NiFe (space group P-6m2) was studied in PET-OMat-S (machine-learned potential), where its volume of the unit cell equals 20.76 Å³ and its number of formula units Z equals 1.
Within r2SCAN, LaCuAuGe2 (space group I-4m2) is found to have a volume of the unit cell (Z = 2) of 195.3 Å³.
Within r2SCANh, LaAuO2 (space group R-3m) is found to have a volume of the unit cell (hexagonal axes, 12 atoms) of 231.8 Å³ and a volume per atom of 19.32 Å³.
Ba2SrZr2TiO9 (space group P-3m1) was studied in HSE06, where its volume of the unit cell (Z = 1) equals 206.5 Å³ and its volume per atom equals 13.77 Å³.
SnGeSeTe (space group Pmn21) was studied in rev-vdW-DF2, where its volume of the unit cell equals 222.2 Å³ and its number of atoms in the cell equals 8.
Zn2GeSiN4 (space group P21) was studied in LDA, where its volume of the unit cell equals 167.7 Å³, its number of formula units Z equals 2 and its volume per atom equals 10.48 Å³.
cinnabar-type HgSe was studied in LDA, where its volume of the unit cell (6 atoms) equals 145.1 Å³ and its volume per atom equals 24.19 Å³.
Within PBEsol, Ni3S2 (space group Cmcm) is found to have a volume of the unit cell (20 atoms) of 234.3 Å³.
PbCdS2 (space group P4/mmm) was studied in PET-OMAD-S (machine-learned potential), where its volume of the unit cell equals 91.22 Å³ and its number of atoms in the cell equals 4.
Co2HfZr2S8 (space group C2/m) was studied in PET-OMat-S (machine-learned potential), where its volume of the unit cell (26 atoms) equals 487.5 Å³ and its volume per atom equals 18.75 Å³.
Within Stillinger-Weber (force field), Hg3S2Se (space group Cmc21) is found to have a volume of the unit cell of 626.0 Å³, a number of formula units Z of 4 and a volume per atom of 26.08 Å³.
Within GFN1-xTB (tight binding), Ga2PAs (space group P3m1) is found to have a volume of the unit cell (4 atoms) of 92.72 Å³.